Ni3Al6Si (I4/mmm)
functional: r2SCAN
unit cell volume: 564.0 Å³
number of formula units Z: 4
volume per atom: 14.10 Å³

orthorhombic MgTa2C3 (Immm)
functional: r2SCAN
unit cell volume (Z = 2): 134.4 Å³

hexagonal HfMoN2 (P-6m2)
functional: r2SCAN
unit cell volume: 43.11 Å³
number of formula units Z: 1
volume per atom: 10.78 Å³

HfTiWN3 (I4mm)
functional: PBEsol
unit cell volume (Z = 2): 124.3 Å³

orthorhombic AuAg (Pmma)
functional: PBEsol
unit cell volume: 67.22 Å³
number of formula units Z: 2

B1 zinc sulfide
functional: r2SCAN
unit cell volume: 130.0 Å³
number of formula units Z: 4

Ga2InN3 (I4/mmm)
functional: LDA
unit cell volume (12 atoms): 125.7 Å³

monoclinic Cu3IrO5 (P2/m)
functional: r2SCAN
unit cell volume: 781.2 Å³
number of atoms in the cell: 72
volume per atom: 10.85 Å³

orthorhombic Pb2SeTe (Imma)
functional: PET-MAD-S 1.6 (machine-learned potential)
unit cell volume (32 atoms): 1039 Å³

monoclinic Al3GaNPAs2 (Cm)
functional: r²SCAN0
unit cell volume (16 atoms): 290.9 Å³

orthorhombic Ag2Cu4BiAsSe8 (Amm2)
functional: PET-OMat-S (machine-learned potential)
unit cell volume (32 atoms): 786.5 Å³
volume per atom: 24.58 Å³

rhombohedral K4AgI2Cl (R-3m)
functional: r²SCAN+rVV10
unit cell volume (hexagonal axes, 24 atoms): 929.8 Å³
volume per atom: 38.74 Å³